DFT results

r2SCAN meta-GGA predicts that CaNiSn (P21/c) has a total spin moment of 0.00 μB/formula unit.
r2SCAN meta-GGA predicts that HfNbMn3Ga (P6_3mc, no. 186) has a net moment of 0.00 μB/formula unit.